## RuP3 (space group Im-3, cubic)
r²SCANh results
total magnetic moment: 0.00 μB/formula unit

## CaRu2B2 (space group Fddd, orthorhombic)
r2SCAN meta-GGA results
net moment: 0.00 μB/formula unit

## Y2InGe2 (space group P4/mbm, tetragonal)
r2SCAN meta-GGA results
magnetic moment: 0.00 μB per formula unit

## ZnHf4S8 (space group F-43m, cubic)
r²SCAN+rVV10 results
magnetic moment: 0.00 μB per formula unit

## Y2SiH (space group Cmcm)
r2SCAN meta-GGA results
total magnetic moment per formula unit: 0.8 μB

## Bi2TeSe2 (space group P-3m1, trigonal)
r²SCAN+rVV10 results
total spin moment: 0.00 μB/formula unit

## GdPtIn2 (space group Cmcm, orthorhombic)
r2SCAN meta-GGA results
net magnetic moment per formula unit: 7.29 μB

## Rb2LiPa2Se6 (space group C2/m)
r²SCAN+rVV10 results
magnetic moment: 1.00 μB per formula unit

## Heusler Ni2MnSn (space group Fm-3m, cubic)
DFT (PBEsol) results
net magnetic moment: 3.98 μB per formula unit

## NaLiCrO3 (space group P1, triclinic)
PBE+U results
remark: another spin order may be lower
net magnetic moment per formula unit: 2.00 μB

## TcAlGe (space group C2/c, monoclinic)
r2SCAN meta-GGA results
total magnetic moment: 0.00 μB/formula unit

## Rb2O2 (space group Immm)
r2SCAN meta-GGA results
total magnetic moment: 0.00 μB per formula unit

## Ta5ReSi2 (space group P-4m2)
r2SCAN meta-GGA results
total magnetic moment per formula unit: 0.00 μB

## OsFeNi6 (space group C2/m)
DFT (PBE) results
remark: another spin order may be lower
total spin moment: 4.59 μB per formula unit

## Zr3BeSi3 (space group Imm2, orthorhombic)
r2SCAN meta-GGA results
total magnetic moment: 0.00 μB/formula unit

## K3NaPt2As4 (space group P-1, triclinic)
r²SCAN+rVV10 results
net moment: 0.00 μB/formula unit